Formula & Symmetry & Theory & Electric field gradient V$_{zz}$ at La [×10²¹ V/m²] & Lanthanum electric field gradient (EFG) asymmetry parameter & Magnitude of the La quadrupole coupling constant [MHz] & Highest nuclear quadrupole resonance frequency of lanthanum [MHz] & Electric field gradient V$_{zz}$ at Zn [×10²¹ V/m²] & Zinc electric field gradient (EFG) asymmetry parameter \\
\hline
LaAu$_{3}$Zn$_{2}$ & No. 63 & r2SCAN & 7.42 & 0.60 & 37.0 & 7.62 & -2.52 & 0.72 \\